First-principles data

SiC (Pmma, #51) / PET-OMAD-S (machine-learned potential) (remark: doubtful: it relaxed to a cell whose proportions differ from the given one's by over 8%) / cell volume: 42.23 Å³ / number of atoms in the cell: 4
β-Ge3N4 / LDA / cell volume (Z = 2): 166.5 Å³
SnSi2CGe2 (P3m1, #156) / vdW-DF-C09 / cell volume (6 atoms): 110.0 Å³
Co7Rh (I4/mmm, #139) / PBEsol (remark: doubtful: it relaxed to a cell whose proportions differ from the given one's by over 8%) / cell volume: 176.9 Å³ / number of formula units Z: 2 / volume per atom: 11.06 Å³
Sc5Ru4Al (P4/mmm, #123) / r2SCAN / cell volume: 169.6 Å³ / number of atoms in the cell: 10
La2NiO4 (Fmmm, #69) / MACE-MPA-0 (machine-learned potential) / cell volume: 380.2 Å³ / number of formula units Z: 4
MnRu2Ga (R-3m, #166) / HSE06 / cell volume (hexagonal axes, 12 atoms): 160.6 Å³
Hf4AlCN4 (I4mm) / MS0 / cell volume: 223.2 Å³ / number of formula units Z: 2
CdInAlGeP4 (I-4, #82) / HSE06 / cell volume: 362.6 Å³ / number of atoms in the cell: 16
Rb3La2SmTe6 (C2/m, #12) / r2SCAN+rVV10 / cell volume: 950.6 Å³ / number of formula units Z: 2
NiRhB (C2/m, #12) / r2SCAN / cell volume (Z = 4): 119.4 Å³
Y2Rh2Sn3 (C2/m, #12) / r2SCAN / cell volume: 302.8 Å³ / number of atoms in the cell: 14
HfPdAgAl (F-43m) / MS-PBEl / cell volume (Z = 4): 268.8 Å³ / volume per atom: 16.80 Å³
TiCr2 (Fd-3m) / PET-OMat-S (machine-learned potential) / cell volume (24 atoms): 322.2 Å³
NbRuIrCo (Pmmm) / r2SCAN+rVV10 / cell volume (4 atoms): 54.58 Å³
BiSbSeTe2 (Cm) / PET-OMAD-S+D3(BJ) (machine-learned potential) / cell volume (10 atoms): 288.9 Å³
GaCdInO4 (R3m, #160) / PBEsol / cell volume (hexagonal axes, Z = 3): 267.2 Å³
PdPt3GeSi3 (Pm, #6) / PET-MAD-S 1.6 (machine-learned potential) / cell volume (Z = 1): 123.1 Å³ / volume per atom: 15.38 Å³
LaNbSi3 (P63/mmc, #194) / r2SCAN / cell volume: 195.6 Å³ / number of formula units Z: 2
ZrTe5 (Cmcm, #63) / rev-vdW-DF2 / cell volume (24 atoms): 805.0 Å³ / volume per atom: 33.54 Å³
Nb3TeI7 (P3m1, #156) / rev-vdW-DF2 / cell volume (Z = 1): 348.8 Å³ / volume per atom: 31.71 Å³
alpha-KYbW2O8 / vdW-DF3-opt2 / cell volume: 623.5 Å³ / number of atoms in the cell: 48
Au3Cu (I4/mmm, #139) / EAM (force field) / cell volume (8 atoms): 122.5 Å³
YRhGe2 (Immm) / r2SCAN / cell volume: 601.9 Å³ / number of atoms in the cell: 32